Calculated properties

r2SCAN run on CaPt2Si2 in #139, (101) surface plane (remark: perhaps lowered by a distortion) finished: surface energy per unit area = 1.09 J m-2
r2SCAN run on CaNi4In6 in #187, (10-10) surface plane, no spin finished: surface energy per unit area = 0.94 J m-2
r2SCAN run on Ni in #225, (111) surface plane, top layer Ni, then Ni finished: surface energy per unit area = 2.13 J m-2; vs measured: Ni (Fm-3m): mean surface energy 1.94 J/m² (at melting point, in vacuum, zero creep)
PBEsol run on TiMo6Mn in R-3m, (10-10) surface finished: surface energy per unit area = 3.18 J m-2
r2SCAN run on Ti3SiN2 in #194, (20-21) surface plane finished: surface energy per unit area = 1.81 J m-2
r2SCAN run on L12 Pd3Sn, (311) surface plane, 6.0 Å film finished: surface energy per unit area = 1.50 J m-2
HSE06 run on FePd3Au in #15, (001) surface plane, 9.0 Å film (remark: doubtful: it includes the strain energy of another functional's geometry) finished: surface energy per unit area = 1.16 J m-2
r2SCAN run on Ag2HgGeTe3S in Cm, (001) surface finished: surface energy per unit area = 0.23 J m-2
r2SCAN run on Cd11Pd(CN2)12 in C2/m, (101) surface finished: surface energy per unit area = 0.37 J m-2
r2SCAN+rVV10 run on Lu3Pd5 in Cmcm, (110) surface finished: surface energy per unit area = 1.70 J m-2
r2SCAN run on Sc6Sn2O in #225, (110) surface plane, top layer half a plane of Sc, then Sc2Sn2O finished: surface energy per unit area = 1.16 J m-2
r2SCAN run on Ni2GaSi2 in #139, (110) surface plane, no spin finished: surface energy per unit area = 0.58 J m-2